Compound  Symmetry  Case  measured  Method  Result
Cu9In4 with 2 of 16 In atoms replaced by Sn  -  -  -  r²SCAN  volume change on forming from the elements -9.77 %; heat of formation -0.0169 eV/atom; energy above competing phases 0.021 eV/atom
GdFe4P12  Im-3  -  -  r²SCAN  energy above hull 16 meV/atom; cohesive energy 4.27 eV/atom; states at Fermi level 0.29 per eV per atom; unenhanced Sommerfeld coefficient 11.6 mJ/(mol K²); density 5.34 g/cm³
LaMn4Se8  R-3m, rhombohedral  -  -  r2SCAN+rVV10  energy above hull 110 meV/atom; cohesive energy 4.02 eV/atom; states at Fermi level 0.52 per eV per atom; unenhanced Sommerfeld coefficient 16.0 mJ/(mol K²); density 4.98 g/cm³
Ir2NiO6(001) surface  P42/mnm, tetragonal  9.2-Å-thick slab  -  PBEsol+DMFT  electronic heat capacity coefficient γ 40.635 mJ/(mol K²)
VWTiRu  F-43m  -  -  r²SCAN  lowest optical phonon at the zone centre (negative if imaginary) 194.2 cm⁻¹; mean linear thermal expansion coefficient at 300 K 6.698 10⁻⁶/K; mean Grüneisen parameter at 300 K 1.814; heat capacity at constant pressure at 300 K 94.16 J/(mol K); entropy at 298.15 K 113.36 J/(mol K)
La6CoRh2Pt  R3, rhombohedral  -  -  r²SCAN  energy above hull 81 meV/atom; cohesive energy 5.05 eV/atom; states at Fermi level 0.71 per eV per atom; unenhanced Sommerfeld coefficient 16.7 mJ/(mol K²); density 7.33 g/cm³; formation energy with spin-orbit coupling -0.554 eV/atom
Pt6Cu5  P1, triclinic  -  -  r²SCAN  energy above hull 46 meV/atom; cohesive energy 5.00 eV/atom; states at Fermi level 0.64 per eV per atom; unenhanced Sommerfeld coefficient 16.7 mJ/(mol K²); density 16.34 g/cm³; formation energy with spin-orbit coupling -0.121 eV/atom
wurtzite GaSb  P63mc, hexagonal  -  GaSb (F-43m): linear thermal expansion coefficient = 6.7 10⁻⁶/K (300 K), Grüneisen parameter = 0.75 (high-temperature value, thermal expansion), heat capacity = 11.6 cal/(mol K) (298 K, calorimetry); GaSb (zincblende, F-43m): linear thermal expansion coefficient = 6.9 10⁻⁶/K (300 K)  PBEsol  lowest optical phonon at the zone centre (negative if imaginary) 37.85 cm⁻¹; mean linear thermal expansion coefficient at 300 K 6.068 10⁻⁶/K; thermal expansion coefficient across the c axis at 300 K 5.758 10⁻⁶/K; thermal expansion coefficient along the c axis at 300 K 6.687 10⁻⁶/K; mean Grüneisen parameter at 300 K 0.679; heat capacity at constant pressure at 300 K 47.76 J/(mol K)
TiCoAl  P-62m, hexagonal  -  -  PBEsol+DMFT  electronic heat capacity coefficient γ 7.743 mJ/(mol K²)
Pd2Al  -  (001)-oriented film, ~15 Å thick, outermost Pd replaced by Ag  -  PBEsol+DMFT  electronic heat capacity coefficient γ 2.115 mJ/(mol K²)
WV3Se8  Cm, monoclinic  -  -  PBEsol+DMFT  electronic heat capacity coefficient γ 39.55 mJ/(mol K²)
stannite Cu2HgGeTe4  -  -  -  PET-OMAD-S (machine-learned potential)  lowest optical phonon at the zone centre (negative if imaginary) 31.78 cm⁻¹; mean linear thermal expansion coefficient at 300 K 6.441 10⁻⁶/K; mean Grüneisen parameter at 300 K 0.698; heat capacity at constant pressure at 300 K 193.92 J/(mol K); entropy at 298.15 K 357.76 J/(mol K)